Simulation summary

monoclinic BaSiS₃ (space group #15), at 300 K by r2SCAN+rVV10 -> frequency below which phonons contribute 50% of κL in 100 nm grains 32 cm⁻¹, frequency below which phonons contribute 90% of κL in 100 nm grains 74 cm⁻¹
Ga2SiSe (space group I-42d), at 300 K by DFT-r2SCAN -> frequency below which phonons contribute 50% of κL in 100 nm grains 66 cm⁻¹, frequency below which phonons contribute 90% of κL in 100 nm grains 142 cm⁻¹
InTe (space group P-6m2), at 300 K by r2SCAN+rVV10 -> frequency below which phonons contribute 50% of κL in 100 nm grains 38 cm⁻¹, frequency below which phonons contribute 90% of κL in 100 nm grains 64 cm⁻¹
rhombohedral yttrium fluorosulfide (YSF) (space group #166), at 300 K by DFT-r2SCAN -> frequency below which phonons contribute 50% of κL in 100 nm grains 79 cm⁻¹, frequency below which phonons contribute 90% of κL in 100 nm grains 189 cm⁻¹
monoclinic ThWO₄(TeO₃) (space group #14), at 600 K by DFT-r2SCAN -> frequency below which phonons contribute 50% of κL in 100 nm grains 71 cm⁻¹, frequency below which phonons contribute 90% of κL in 100 nm grains 499 cm⁻¹
triclinic Bi₂MnF₁₂ (space group #1), at 300 K by r2SCAN+U -> frequency below which phonons contribute 50% of κL in 100 nm grains 34 cm⁻¹, frequency below which phonons contribute 90% of κL in 100 nm grains 228 cm⁻¹
hexagonal AuAlS₂ (space group #194), at 300 K by DFT-r2SCAN -> frequency below which phonons contribute 50% of κL in 100 nm grains 100 cm⁻¹, frequency below which phonons contribute 90% of κL in 100 nm grains 239 cm⁻¹
holmium aluminate perovskite, at 300 K by DFT-r2SCAN -> frequency below which phonons contribute 50% of κL in 100 nm grains 86 cm⁻¹, frequency below which phonons contribute 90% of κL in 100 nm grains 419 cm⁻¹
CaFeP2O7 (space group P-1), at 300 K by r2SCAN+U -> frequency below which phonons contribute 50% of κL in 100 nm grains 117 cm⁻¹, frequency below which phonons contribute 90% of κL in 100 nm grains 369 cm⁻¹
orthorhombic CaTm₂S₄ (space group #62), at 300 K by DFT-r2SCAN -> frequency below which phonons contribute 50% of κL in 100 nm grains 60 cm⁻¹, frequency below which phonons contribute 90% of κL in 100 nm grains 148 cm⁻¹
monoclinic iridium diphosphide (IrP₂) (space group #14), at 600 K by DFT-r2SCAN -> frequency below which phonons contribute 50% of κL in 100 nm grains 102 cm⁻¹, frequency below which phonons contribute 90% of κL in 100 nm grains 172 cm⁻¹
tetragonal MgGa₂GeN₄ (space group #121), at 300 K by DFT-r2SCAN -> frequency below which phonons contribute 50% of κL in 100 nm grains 133 cm⁻¹, frequency below which phonons contribute 90% of κL in 100 nm grains 241 cm⁻¹